Computed values

r2SCAN+rVV10 on a learned potential's paths gives Sc migration by the vacancy mechanism in Sc3Sb2Te in Immm (path: the easiest that leads in all three directions) a 3D migration barrier of 2.17 eV.

r2SCAN on a learned potential's paths gives Ti vacancy migration in rhombohedral Ti$_3$NbC$_2$ in R$\bar{3}$m (path: the easiest that leads in all three directions) a 3D migration barrier of 2.63 eV.